Calculated properties

Task: estimate the DFT-r2SCAN result for In2Cu2TeS3 (C2, no. 5).
Answer: mean atomic volume 23.2 A^3/atom